Compound & Space group & Functional & Result \\
\hline
CsKAgBiBr$_{6}$ & F$\bar{4}$3m, cubic & DFT-PBEsol & conventional cell volume (Z = 4) 1388 Å³ \\
CaY$_{8}$MgSi$_{6}$O$_{26}$ & P3, trigonal & DFT-r2SCAN & unit cell volume 504.0 Å³; number of atoms in the cell 42 \\
Ge$_{3}$Sn & P6$_{3}$mc, hexagonal & DFT-r2SCAN & cell volume V 206.6 Å³; number of formula units Z 2 \\
Sr$_{2}$TiMnTe$_{6}$ & P$\bar{3}$m1, trigonal & DFT-PBEsol & unit cell volume (Z = 1) 287.2 Å³ \\
Hf2SbS & R3m & optB86b-vdW & volume of the conventional unit cell (hexagonal axes) 240.2 Å³; number of formula units Z 3 \\
Ca5Te4Se & C2/m & SevenNet-l3i5 (machine-learned potential) & unit cell volume 629.1 Å³; number of atoms in the cell 20 \\
zinc-blende copper(I) bromide & - & PBEsol+D3(BJ) & unit cell volume 167.9 Å³; number of atoms in the cell 8 \\
orthorhombic magnesium silicon nitride & - & MS-PBEl & volume of the conventional unit cell 172.4 Å³; number of formula units Z 4 \\